Calculated properties

Compound; Symmetry; Theory; Result
Pd2NiAl; I4/mmm; r2SCAN; "average Bader volume of Pd 17.9 Å³; average Bader volume of Ni 11.4 Å³; average Bader volume of Al 6.3 Å³"
CeFe3B2; Cmmm; r2SCAN; "average Bader volume of Ce 17.3 Å³; average Bader volume of Fe 11.0 Å³; average Bader volume of B 9.4 Å³"